Formula	Symmetry	System	Theory	Result
LaYO₂(O₂)	Cm	-	r2SCAN	density 5.71 g cm⁻³; E_hull (compound itself excluded from the hull) 29 meV/atom; cohesive energy of the solid 6.38 eV per atom
NaOCN	Cm	no spin	r2SCAN	density 1.96 g cm⁻³; cohesive energy of the solid 5.12 eV per atom